Compound & Symmetry & Functional & Optical reflectivity R at 450 nm [%] & Optical reflectivity R at 550 nm [%] & Optical reflectivity R at 633 nm [%] & Optical reflectivity R at 650 nm [%] \\
\hline
Re$_7$B$_3$ & P6$_3$mc, No. 186 & r²SCAN & 53 & 57 & 60 & 60 \\
Hf3TiRu4 & Pmmm & r²SCAN & 52 & 53 & 55 & 55 \\
ScCu$_4$Ag & F$\bar{4}$3m, No. 216 & r²SCAN & 52 & 57 & 62 & 61 \\
CuIn$_2$ & C2/c, No. 15 & r²SCAN & 81 & 82 & 79 & 78 \\
ScZrSb$_2$ & I4$_1$/amd, No. 141 & r2SCAN+rVV10 & 46 & 42 & 41 & 41 \\
Sr3Pd2Zn4 & C2/m & r²SCAN & 55 & 62 & 61 & 61 \\
Au2InGa2 & P63/mmc & r²SCAN & 76 & 73 & 68 & 67 \\
SrYZn$_4$ & P6/mmm, No. 191 & r²SCAN & 46 & 43 & 57 & 58 \\
Sc2CrC3 & Pbam & r²SCAN & 35 & 39 & 42 & 43 \\
Sr$_2$Nb$_2$O$_5$N & P4/mmm, No. 123 & r²SCAN & 12 & 9 & 5 & 4 \\
Mg$_2$Rh$_2$Ge$_3$ & C2/m, No. 12 & r²SCAN & 45 & 48 & 48 & 48 \\
GdScSi & I4/mmm, No. 139 & r²SCAN & 43 & 49 & 50 & 50 \\
Mg$_4$RhPdGe$_2$ & P$\bar{6}$m2, No. 187 & r²SCAN & 47 & 54 & 56 & 56 \\
Zr$_2$NiPd & Amm2, No. 38 & r²SCAN & 49 & 51 & 53 & 54 \\
WNiRh & Imm2, No. 44 & r²SCAN & 60 & 61 & 62 & 61 \\
La$_3$RuAl$_3$Sn$_2$ & P$\bar{6}$2m, No. 189 & r²SCAN & 51 & 51 & 49 & 48 \\
La$_5$YP$_6$ & C2/m, No. 12 & r2SCAN+rVV10 & 31 & 31 & 34 & 34 \\
TlFeOsO$_6$ & P312, No. 149 & r2SCAN+U & 28 & 30 & 28 & 29 \\
HfZrAuN & Cmcm, No. 63 & r²SCAN & 46 & 54 & 57 & 57 \\
Y$_4$Cu$_3$In & R$\bar{3}$m, No. 166 & r²SCAN & 40 & 41 & 45 & 46 \\
BaAl$_5$ & P6/mmm, No. 191 & r²SCAN & 73 & 67 & 64 & 65 \\
ScTiNiSi2 & C2/m & r²SCAN & 45 & 51 & 51 & 51 \\
La$_2$GeSi$_3$ & Pmm2, No. 25 & r²SCAN & 52 & 58 & 61 & 62 \\
LaYIn & P63/mmc & r²SCAN & 49 & 51 & 53 & 53 \\